Computed values

CrB-type scandium monosilicide in Cmcm, No. 63 by DFT-PBEsol -> unit-cell volume (8 atoms) 141.1 Å³
Cd2HgBe2S5 in R3m by DFT-HSE06 -> conventional cell volume (hexagonal axes, 30 atoms) 624.0 Å³
rhombohedral tetraaluminium tricarbide by PBE+D3(BJ) -> volume of the conventional unit cell (hexagonal axes) 236.5 Å³, number of atoms in the cell 21
CrSSe in P6$_3$mc, No. 186 by r2SCAN+rVV10 -> cell volume V 111.7 Å³, number of formula units Z 2, volume per atom 18.62 Å³
Al$_4$Ge$_3$P$_4$Si in Cm, No. 8 by DFT-PBEsol -> unit cell volume 506.2 Å³, number of formula units Z 2
CY$_9$ in C222$_1$, No. 20 by DFT-r2SCAN -> volume of the conventional unit cell 1230 Å³, number of formula units Z 4
In$_2$N$_7$Sc$_4$Y in R3m, No. 160 by r2SCAN+D3(BJ)-ATM -> unit cell volume (hexagonal axes, 42 atoms) 508.2 Å³, volume per atom 12.10 Å³
elemental manganese in Im-3m, No. 229 by DFT-r2SCAN (remark: not the ground state) -> volume of the conventional unit cell (2 atoms) 21.85 Å³, volume per atom 10.93 Å³
B$_2$Nb$_3$ in P4/mbm, No. 127 by PET-MAD-S 1.6 (machine-learned potential) -> volume of the unit cell (Z = 2) 127.2 Å³
IrO$_4$Ti in Cmmm, No. 65 by DFT (LDA) -> cell volume (12 atoms) 123.5 Å³
BrCsH$_2$Sn in Cm, No. 8 by HISS -> unit cell volume 299.4 Å³, number of atoms in the cell 10
Nb2MnPd in P4/mmm by DFT-PBEsol -> cell volume 59.93 Å³, number of atoms in the cell 4